Computed values

Measurements on CdP2 (phase not stated) find a band gap of 2.02 eV. When α-CdP₂ is calculated with HSE06 hybrid DFT, the calculated band gap is 2.1 eV.
When the thallium silver neptunium chloride TlAgNpCl₆ (space group P-31c, #163) is calculated with r2SCAN+rVV10, the calculated band gap is 1.4 eV.